We ran r²SCAN on La2Ni15Al2 in R-3m and found that its DOS(E_F) is 0.85 per eV per atom.
We ran r²SCAN on Be₃Zn₂CdSe₃Te₃ in No. 8 and found that its Be-site bond length averaged over the 4 nearest neighbours is 2.424 angstrom.
When pyrargyrite Ag₃SbS₃ is calculated with r2SCAN + SOC, the ratio of a-axis electrical conductivity to relaxation time at 600 K without doping is 0.00011 ×10¹⁸ per Ω m s, the ratio of a-axis electrical conductivity to relaxation time at 900 K without doping is 0.0074 ×10¹⁸ per Ω m s, the σ_cc/τ at zero doping and T = 600 K is 8.8e-05 ×10¹⁸ per Ω m s and the σ_cc/τ at zero doping and T = 900 K is 0.0063 ×10¹⁸ per Ω m s.
We ran r2SCAN+rVV10 on MnCr₂Se₆ in No. 12 (600 K) and found that its force from third-order IFCs as % of that from second-order IFCs at classical thermal displacements is 28, its Γ_4ph as a percentage of Γ_total for heat-carrying phonons is 12 and its off-diagonal contribution to lattice thermal conductivity in percent is 5.
We ran r²SCAN on La₃MgAg₄ in No. 123 and found that its CIE 1976 lightness is 79, its CIELAB red-green coordinate a* is 2, its b* (CIELAB color) is 2 and its C* (CIELAB color) is 3.
When an interstitial phosphorus atom in In₃Ga₅O₁₂ in No. 230 is calculated with a hydrogen-like model (on r2SCAN's band mass) (remark: a hydrogen-like estimate), the donor depth below E_c is 0.01 eV.
When Zn2Sn2As3N in C2 is calculated with r2SCAN + SOC (remark: The undoped crystal's own electrons and holes change the coefficient by 10 μV/K or more up to 10¹⁹ per cm³ at 300 K, up to 10²⁰ at 600 K and up to 10²⁰ at 900 K, and the second set's often at heavier doping and lower temperature too. Those values, of which some even have their sign reversed, hang on the gap, and on giving electrons and holes the same relaxation time. r2SCAN usually makes a gap too narrow. HSE06 gives these bands a gap of 0.27 eV), the relaxation-time-normalized electrical conductivity of the undoped crystal at room temperature is 0.58 ×10¹⁸ per Ω m s, the relaxation-time-normalized electrical conductivity of the undoped crystal at 600 K is 1.7 ×10¹⁸ per Ω m s and the relaxation-time-normalized electrical conductivity of the undoped crystal at 900 K is 3.2 ×10¹⁸ per Ω m s.
We ran r2SCAN + SOC on C13H11ClO3 in P21 and found that its bandgap (r2SCAN, SOC included) is 2.42 eV.
When Co₇ReFe₈ in No. 139 (two solute atoms near each other) is calculated with GGA-PBEsol, the electronic density of states near the Fermi level (within about 0.4 eV) is 1.038 states/eV per atom, the spin polarisation near the Fermi level is -47.30 %, the total magnetic moment per cell is 65.37 Bohr magnetons and the maximum local spin moment is 2.760 Bohr magnetons.
When indium-site gallium in Np₂Ni₂In in No. 127 (1 out of 6) is calculated with HSE (remark: not the ground state; doubtful: it includes the strain energy of another functional's geometry), the substitution energy is -0.6 eV.
When Nb₁₄RhPt in No. 65 is calculated with r²SCAN, the real part of the dielectric constant at a wavelength of 633 nm is -12 and the imaginary part of the relative permittivity at 633 nm is 27.
When MnNi₃Zn₄ in No. 71 is calculated with r²SCAN, the mean Bader atomic volume of manganese is 10.9 Å3, the mean Bader atomic volume of nickel is 12.8 Å3 and the mean Bader atomic volume of zinc is 12.1 Å3.
We ran r2SCAN+rVV10 on CaLa₂CBi in No. 123 and found that its mean Bader atomic volume of calcium is 15.1 Å3, its mean Bader atomic volume of lanthanum is 25.1 Å3, its mean Bader atomic volume of carbon is 20.1 Å3 and its mean Bader atomic volume of bismuth is 50.8 Å3.
When CaZn₅ in No. 191 is calculated with r²SCAN, the real part of the dielectric constant at a wavelength of 633 nm is -0.28 and the imaginary part of the relative permittivity at 633 nm is 27.
We ran r²SCAN on Pd₄Zn₂InSn in No. 123 and found that its shear modulus is 28.8 GPa, its elastic modulus is 81.0 GPa, its Poisson's ratio σ is 0.41, its D_calc is 10.4 g/cm³, its inverse volume compressibility is 146 GPa and its universal anisotropy index A^U is 4.3.
When ScZnAl in No. 187 is calculated with r²SCAN, the EFG V_zz (Sc) is -3.10 ×10²¹ V/m², the asymmetry parameter of the electric field gradient at Sc is 0.00, the magnitude of e²qQ/h at the Sc site is 16.5 MHz, the highest pure quadrupole resonance frequency of scandium is 3.54 MHz, the EFG V_zz (Zn) is 5.96 ×10²¹ V/m² and the asymmetry parameter of the electric field gradient at Zn is 0.00.
We ran r²SCAN on oxygen-site fluorine in melt-quenched amorphous O-Si-N (36.4 at.% Si and 18.2 at.% N, balance O) (⟨…⟩ over sites) (remark: the same calculation in HSE06 failed its lab check in oxides; a learned potential made the glass) and found that its (+1/0) level relative to the valence band maximum is 2.25 eV, its (0/-1) level relative to the valence band maximum is 2.95 eV and its (+1/-1) level relative to the valence band maximum is 2.60 eV.
When SnSiO₄ in No. 30 is calculated with HSE, the V/N is 10 Å³/atom.
When Y₃Cu₂Al in No. 123 is calculated with r²SCAN, the yttrium 4d density of states at the Fermi energy per eV per yttrium atom is 0.83, the copper 3d density of states at the Fermi energy per eV per copper atom is 0.098 and the aluminum 3p density of states at the Fermi energy per eV per aluminum atom is 0.31.
We ran PET-MAD-S 1.6 (machine-learned potential) on Cd3Hg2S4Te in Imm2 and found that its softest optical mode frequency at q = 0 (negative if unstable) is 21.73 cm^-1.
We ran OFR2 on NbV₂CN₂ in No. 38 (remark: doubtful: it includes the strain energy of another functional's geometry) and found that its heat of formation is -1.0 eV/atom.
We ran HSE on an ultrathin sheet of In₃Se₄ and found that its electron work function is 5.0 eV.
We ran HISS on tin-site tantalum in stannite-type Cu₂CdSnSe₄ (1 out of 4) (remark: doubtful: the moment doesn't fit the electron count, so bands are partly filled on this k-mesh) and found that its calculated largest spacing between adjacent energy levels near the Fermi level is 0.542 eV, its calculated energy of the lowest unoccupied state relative to the highest occupied state is 0.000 eV, its total magnetic moment per cell is 0.750 Bohr magnetons and its maximum local spin moment is 0.473 Bohr magnetons. In experiments on undoped Cu2CdSnSe4 (tetragonal, I-42m), the band gap is 0.96 eV.
We ran r2SCAN+rVV10 on the SmRh (110)/Cu (110) interface, fit 2 and found that its W_sep is 3.11 J/m2, its shortest film–substrate distance is 2.56 angstrom and its ΔΦ (film relative to the substrate) is -1.15 eV.